Calculated properties

* 3C-SiC (F-43m), +1% uniaxial strain along [110]: GFN1-xTB (tight binding) hole effective mass m$_{h}$* harmonically averaged over directions 0.724 m_e, energy relative to the unstrained structure 1.221 meV per atom, stress along the uniaxial loading direction (positive for tension) 3.464 GPa; vs experiment: unstrained SiC (3C, F-43m): hole mass = 0.45 m_e